DFT results

| crystal | space group | case | theory | cubic forces at classical thermal displacements percent of harmonic | four phonon percent of heat carrying phonons scattering | tunnelling percent of conductivity |
|---|---|---|---|---|---|---|
| Ba3Si2As4 | C2/c | at 300 K | r2SCAN+rVV10 | 20 | 13 | 11 |
| 2H-AgGaO₂ | - | at 300 K | r2SCAN meta-GGA | 17 | 12 | 1 |